Calculations on La₂RuAl₃ [P6₃/mmc, no. 194] with r²SCAN yield an average volume per atom of 21.2 Å³/atom.
Calculations on Sr₂SiS₄ [Ama2, no. 40] with LDA (remark: doubtful) yield an effective mass of electrons of 0.45 mₑ.
With N12, we obtain for Pb2CaB2Se6 [C2/m] a formation energy per atom of -0.45 eV/atom.
Calculations on the Mössbauer signal from 119Sn nuclei in Rh₂PdSn [P4/mmm, no. 123] with r²SCAN yield a Sn IS vs. CaSnO₃ or SnO₂ of 1.44 mm/s, a Sn quadrupole splitting of 0.10 mm/s, a principal EFG component Vzz at the Sn site of -1.24 ×10²¹ V/m² and a Sn-site field-gradient asymmetry parameter of 0.00.